Calculated properties

* Y3Au4Zn2(102) [Amm2, #38]: r2SCAN surface energy 1.14 J/m2
* Y2PdSi3 [Fmmm, #69]: r2SCAN elastic constant (C44) 79.1 GPa, elastic constant (C55) 60.8 GPa, elastic constant (C66) 59.3 GPa
* La2Ir3AgGa4 [P-4m2], neutral Ga vacancy (site 3 of 3), 30-atom cell: PBEsol density of states within about 0.4 eV of the Fermi level 0.632 states/eV per atom
* Mn2Ni9Zn [P4/mmm, #123]: r2SCAN interband ε2 (0.5 eV) 56, interband ε2 (0.75 eV) 48, interband ε2 (1 eV) 38, interband ε2 (1.25 eV) 33, interband ε2 (1.5 eV) 23, interband ε2 (2 eV) 27
* AgSb2Se4 [C2/m, #12]: r2SCAN+rVV10 elastic constant (C11) 61.4 GPa, elastic constant (C12) 32.7 GPa, elastic constant (C13) 33.9 GPa, elastic constant (C22) 92.6 GPa, elastic constant (C23) 33.7 GPa, elastic constant (C33) 64.2 GPa
* Bi2InSe4I [C2/m, #12]: HSE06 calculated least direct gap 1.72 eV
* HfZrO4 (HZO) [Pc, #7], Al_Hf–La_Hf center, an ordered alloy: r2SCAN (remark: the host may rearrange around Al_Hf–La_Hf(+1); the host may rearrange around La_Hf(+1)) binding energy (positive if they attract) (Al_Hf(0) + La_Hf(+1) → Al_Hf–La_Hf(+1)) 1.02 eV
* NiSbAsO6 [P-31c, #163], at 300 K: r2SCAN+U median free path (heat carriers) 64 nm, median speed (heat carriers) 3.6 km/s, median lifetime (heat carriers) 14 ps